First-principles data

r2SCAN gives GaBP2 [P3m1] a cell volume (Z = 1) of 63.14 Å³. r²SCAN+rVV10 gives triclinic Si20S39 [P1, no. 1] a cell volume V (Z = 1) of 1283 Å³ and a volume per atom of 21.75 Å³. rSCAN gives trigonal Al2NP [P3m1, no. 156] a conventional cell volume (8 atoms) of 119.7 Å³. r²SCAN+rVV10 gives KAg3Se2 [C2/m] a cell volume (Z = 4) of 562.8 Å³. r²SCAN+rVV10 gives trigonal GaCs2IO6 [P-3m1, no. 164] a volume of the unit cell of 182.6 Å³ and a number of atoms in the cell of 10. r2SCAN predicts that tetragonal Ru2ZrSc [I4/mmm, no. 139] has a volume of the conventional unit cell (8 atoms) of 134.0 Å³. HSE06+D3 predicts that AgHgTeI [Pmma] has a volume of the unit cell (Z = 4) of 518.4 Å³. r2SCAN predicts that monoclinic AuAgI2 [Cc, no. 9] has a unit cell volume of 568.3 Å³ and a number of formula units Z of 4.